Crystal	Symmetry	Case	Theory	Cleavage energy Ecl [J/m^2]
rhombohedral CaAsTe3	R-3, No. 148	nanosheet, 3 layers	PBE+D3(BJ)	0.29
Bi3SbTe6	Pm	sheet, 1 layer	MACE-MPA-0+D3(BJ) (machine-learned potential)	0.49
WSSe	P-3m1	sheet, 2 layers	PET-OMAD-S+D3(BJ) (machine-learned potential)	0.95
orthorhombic WMoSe3Te	Pmc21, No. 26	nanosheet, 1 layer	PET-MAD-S 1.6+D3(BJ) (machine-learned potential)	0.43
Zr2SSe2Te	Pm	sheet, 2 layers	PBE+D3(BJ)	0.45
orthorhombic Cu2WS2Se2	Fmm2, No. 42	nanosheet, 2 layers	PBE+D3(BJ)	0.45
monoclinic ZrSnS4	P2/m, No. 10	nanosheet, 2 layers	PBE+D3(BJ)	0.37
In2SeS	Cm	sheet, 2 layers	MACE-MPA-0+D3(BJ) (machine-learned potential)	0.29
monoclinic HfSnSe4	C2/m, No. 12	nanosheet, 1 layer	PBE+D3(BJ)	0.38
CdNiCl4	C2/m	sheet, 1 layer	DFT (LDA)	0.24
tetragonal CdCl2	P-4m2, No. 115	nanosheet, 2 layers	PET-OMAD-S+D3(BJ) (machine-learned potential)	0.25
monoclinic MoTe2	-	nanosheet, 2 layers	PBE+D3(BJ)	0.62